## β-magnesium molybdate
r2SCAN meta-GGA results
C11: 157 GPa
C12: 72.4 GPa
C13: 63.9 GPa
C22: 138 GPa
C23: 55.3 GPa
C33: 186 GPa

## HfRhCuZn [F-43m], Ti substituting for Hf, 1 in 8
r2SCAN meta-GGA results
cell length a: 6.190 Å
mean dopant–neighbour distance over the 8 closest atoms: 2.602 Å
change in cell volume per atom: -1.110 %